First-principles data

zirconium nitride Zr₂N (R3̄m) by r²SCAN → DOS within ~0.2 eV of E_F 0.697 states/eV per atom, average v_F 4.017 10⁵ m/s, second-order elastic constant C11 284.1 GPa, second-order elastic constant C12 95.48 GPa, second-order elastic constant C13 83.79 GPa, second-order elastic constant C33 279.9 GPa
RbLi₂(OH)₃ (P2₁/m) by r²SCAN → O–H nearest-neighbor distance 0.96 Å, Li–O nearest-neighbor distance 1.91 Å, Rb–O nearest-neighbor distance 2.88 Å